Computed values

When MgBeSnSiN4 (Pc) is calculated with DFT-r2SCAN, the magnetic moment per atom is 0.0 μB per atom.

When double perovskite Ho2NiMnO6 is calculated with r2SCAN+U (remark: 4f moments left out), the magnetic moment per atom is 0.5 μB per atom.